DFT results

With DFT (PBEsol), we obtain for La3P2 in C2/m a N(E) within ~0.4 eV of EF of 0.843 states/eV per atom. Calculations on electrons in ZnTa2O6 in C2/m with HSE06 + SOC yield a Seebeck coefficient (1e+18 cm⁻³ doping, 900 K) of -848 uV/K, a Seebeck coefficient (1e+19 cm⁻³ doping, 900 K) of -649 uV/K, a Seebeck coefficient (1e+20 cm⁻³ doping, 900 K) of -451 uV/K and a Seebeck coefficient (1e+21 cm⁻³ doping, 900 K) of -253 uV/K. Calculations on InGa2B2As5 in R3m (under an applied pressure of 1.5 GPa) with r2SCAN meta-GGA yield a lowest optical phonon frequency at Γ (imaginary shown as negative) of 37.15 1/cm. Calculations on Y8As4P3S in R-3m with r2SCAN meta-GGA (remark: metallic, and in good metals electrons carry most of the heat) yield a K/G of 1.41, a compressional wave velocity of 5.83 km s⁻¹, a transverse acoustic velocity of 3.52 km s⁻¹, a mean sound velocity vm of 3.89 km s⁻¹, a Debye temperature θD of 404 K and a κL,min of 0.87 W m⁻¹ K⁻¹. With r²SCAN+D4, we obtain for Li4CuNBr2 in Immm a formation enthalpy of -1.10 eV atom⁻¹. Calculations on Y2CuGe2O8 in Cm with r²SCAN+U yield a net magnetization of 0.00 μB/atom. Calculations on Sr2ScNbO6 in C2/m with r2SCAN meta-GGA yield an electron polaron coupling constant α of 2.59, an Eb (electron polaron) of 205 meV, an electron-polaron mass m_pol of 1.4 mₑ and an average ħω_LO of 76 meV. With DFT (PBEsol), we obtain for Li2Cd2PBi in R3m a formation enthalpy of -0.31 eV atom⁻¹.